{"compound": "NiSiO₃", "space_group": "R3̄, No. 148", "system": "temperature: 300", "method": "Boltzmann equation in r²SCAN+U", "mean phonon Γ/ω at 300 K (r2SCAN+U BTE) [%]": 0.90, "relative contribution of phonon coherences to the lattice thermal conductivity at 300 K (BTE, r2SCAN+U) [%]": 2.00}